Simulation summary

BiCaO6SrY (space group P2_1) by DFT-r2SCAN → energy of formation -2.66 eV/atom
MgZnGe (space group P4/nmm) by DFT-r2SCAN → volume 17.9 Å³/atom
Mg2P2Pd5 (space group P4/mmm) by DFT-r2SCAN → nearest neighbours (P–P) 2.12 Å, nearest neighbours (Pd–P) 2.33 Å, nearest neighbours (Mg–Pd) 2.84 Å, nearest neighbours (Pd–Pd) 2.84 Å
GeZr (space group Pnma) by r2SCAN+SOC → density of states within about 0.2 eV of the Fermi level 0.225 states/eV per atom
Cu15Sr2Zn2(0001) (space group R-3m) by DFT-r2SCAN → surface energy 1.19 J/m2
LaNiO6Te (space group C2) by r2SCAN+U → elastic constant (C46) -25.2 GPa
CCuMnSc2 (space group P4/mmm) by PET-OMat-S (machine-learned potential) (remark: not the ground state) → shear modulus (Hill average) 67.82 GPa, Young's modulus (Hill average) 168.2 GPa, elastic constant C11 238.5 GPa, elastic constant C12 31.39 GPa, elastic constant C13 32.88 GPa, elastic constant C33 305.7 GPa
BaBi2LaS6(011) (space group P2_1/c), outermost layer S, subsurface S and Bi by r2SCAN+rVV10 → surface energy 0.75 J/m2
Al5Y (space group P6_322) by DFT-r2SCAN → bulk modulus 84 GPa
N4PdZr6 (space group Cmcm) by DFT-r2SCAN → resistivity times mean free path along worst axis 31.7 ×10⁻¹⁶ Ω m²
BEuNaO3 (space group C2/m) by DFT-r2SCAN → mean electron mass 0.61 m_e
AgBa6Pd2Rh (space group R3) by DFT-r2SCAN → resistivity times mean free path along worst axis 65.0 ×10⁻¹⁶ Ω m², spin polarisation of current -9 %
CuGeTi (space group P-62m) by DFT-r2SCAN → states at the Fermi level per eV per atom of its element (Ti 3d) 0.14, states at the Fermi level per eV per atom of its element (Cu 3d) 0.010, states at the Fermi level per eV per atom of its element (Ge 4s) 0.001, states at the Fermi level per eV per atom of its element (Ge 4p) 0.009
ZnGaON (space group Pca21), F on O's site by r2SCAN with HSE06 band edges → transition level above valence band (+1/0) 2.65 eV, transition level below conduction band (+1/0) 0.03 eV
AsBiO4 (space group P2_1/c), N_O defect, site 4e at 0.36 0.6 0.03 by r2SCAN with HSE06 band edges → transition level above valence band (+1/0) 1.01 eV, transition level below conduction band (+1/0) 3.81 eV, transition level above valence band (0/-1) 1.58 eV, transition level below conduction band (0/-1) 3.24 eV
W2TiS6 (space group P-6m2) by MGGAC → density of states within about 0.2 eV of the Fermi level 0.173 states/eV per atom